{"compound": "rhombohedral Y3NbFe8", "space_group": "R3m", "method": "r2SCAN", "occupation n_4d per Y atom": 2.4, "mean energy of the filled yttrium 4d states measured from the Fermi level [eV]": -2.06, "occupation n_4d per Nb atom": 4.2, "mean energy of the filled niobium 4d states measured from the Fermi level [eV]": -2.29, "occupation n_3d per Fe atom": 6.7, "mean energy of the filled iron 3d states measured from the Fermi level [eV]": -2.35}
{"compound": "orthorhombic LaAg2F11", "space_group": "Ibam", "method": "r2SCAN", "occupation n_4d per Ag atom": 8.8, "centroid of the occupied Ag 4d PDOS (E_VBM = 0) [eV]": -3.79, "occupation n_5d per La atom": 0.8, "centroid of the occupied La 5d PDOS (E_VBM = 0) [eV]": -3.91, "occupation n_4f per La atom": 0.2, "centroid of the occupied La 4f PDOS (E_VBM = 0) [eV]": -3.08}
{"compound": "Imm2 SrSi6N8(010) on Pbcm PbO(100)", "method": "r²SCAN+rVV10", "work of interfacial separation [J/m^2]": 0.31, "minimum interfacial distance [Å]": 3.11, "interfacial dipole energy [eV]": 0.44}
{"compound": "orthorhombic Sr3Zn9In2", "space_group": "Immm", "method": "r2SCAN", "Drude plasma frequency [eV]": 4.33, "vF,rms [×10⁵ m/s]": 5.85, "ρλ [×10⁻¹⁶ Ω m²]": 16.7, "ħω_p,min [eV]": 4.03, "largest principal value of ωp [eV]": 4.65, "figure of merit ρλ along the optimal transport axis [×10⁻¹⁶ Ω m²]": 15.2}
{"compound": "tetragonal BiCu3Se4", "space_group": "I-42m", "method": "HSE06", "calculated VBM–CBM gap [eV]": 0.0}
{"compound": "rhombohedral CsHgAl2Cl8", "space_group": "R-3", "method": "HSE06", "calculated direct gap Eg^dir [eV]": 3.63, "calculated energy gap including spin-orbit interaction [eV]": 1.17}
{"compound": "monoclinic AgAlTeS", "space_group": "Cc", "method": "HSE06", "calculated VBM–CBM gap [eV]": 2.4}
{"compound": "monoclinic CaNi2O4 (12-2) surface", "space_group": "P21/m", "method": "r2SCAN", "surface energy γ [J/m^2]": 0.8}